| Crystal | Symmetry | Method | Electronic density of states at the Fermi level N(E$_{F}$) [per eV per atom] |
|---|---|---|---|
| CePt4In | F-43m | r2SCAN meta-GGA | 0.81 |
| SrZn7Al5 | Imm2 | r2SCAN meta-GGA | 0.29 |
| CeMgSn2 | I-42m | r2SCAN meta-GGA | 0.23 |
| Ti$_{4}$Ir$_{3}$Cu | #69 | r2SCAN meta-GGA | 0.70 |
| Y$_{2}$Mg$_{3}$Ga$_{2}$ | #12 | r2SCAN meta-GGA | 0.64 |
| Ag$_{5}$Al$_{3}$ | #1 | r2SCAN meta-GGA | 0.23 |
| La$_{2}$AgAl$_{7}$ | #115 | r2SCAN meta-GGA | 0.27 |
| Zr$_{2}$CoZn | #123 | r2SCAN meta-GGA | 0.50 |